formula & symmetry & case & method & result \\
\hline
GaInO3 & R-3 & oxygen 1s core state & HSE06 & binding energy from the valence band top 526.50 eV \\
Zn3BeTe4 & P-43m & Zn 2p3/2 core level & HSE06 & binding energy from the valence band top 1018.73 eV \\
MnSrGe & P4/nmm & strontium 3d core state, reference: strontium, in space group 225 & r2SCAN & binding energy from the valence band top 133.37 eV; binding energy shift -0.83 eV; initial state part of the shift -1.04 eV; screening part of the shift 0.21 eV \\
cubic scandium nitride & - & scandium 2p3/2 core state & HSE06 & binding energy from the valence band top 398.15 eV \\